DFT results

[DFT (r2SCAN)] tetragonal ScPtBiO6 in P42nm, No. 102: shear modulus G = 77.1 GPa, elastic modulus (E) = 203 GPa, Poisson's ratio = 0.32, mass per unit volume = 8.21 g/cm^3, bulk modulus (K) = 185 GPa, A_U = 3.0